Computed values

Within phonons alone in r2SCAN, at 300 K, rhombohedral palladium sulfide Pd3S4 (R-3m, No. 166) is found to have a conduction-electron mean free path at 300 K calculated with r2SCAN plus any correction for spin-orbit interaction of 5.7 nm and a resistivity due to phonon scattering at 300 K, calculated with the r2SCAN functional and any correction for spin-orbit interaction of 34.59 μΩ-cm. As measured, MnNi3 (Pm-3m) has a saturation moment per atom of 1.1 μB (Cu3Au type, 0 K, ordered). L12 MnNi3 was studied in LDA (VWN), where its magnetic moment equals 1.0 μ_B/atom. Within r2SCAN+rVV10 with HSE06 band edges, H-phase Ti2AlN(0001)/rhombohedral BaTiO3(11-20) (remark: this method failed a lab check: a barrier's change between two metals on one substrate) is found to have a Schottky barrier height for electrons of 0.21 eV and a Schottky barrier height for holes of 3.46 eV. tetragonal intermetallic ScInGa2 (100) (P4/mmm, No. 123) (terminated by ScGa over InGa and, on the other side, terminated by InGa over ScGa) was studied in r2SCAN, where its mean E_surf equals 0.90 J/m^2 and its average tensile surface stress (τ_11 + τ_22)/2 equals 2.2 N/m.